Compound  Symmetry  Theory  Wavelength (dip in reflectance) [nm]  Reflectance (dip in reflectance) [%]
Dy3Rh3Ga8  Immm  r2SCAN meta-GGA  480  49
Sc3Pd4Ga2  C2/m, #12  r2SCAN meta-GGA  510  38
ZnAl5  P4/mmm, #123  r2SCAN meta-GGA  690  77
3R-Nb2CS2  -  r2SCAN+rVV10  700  28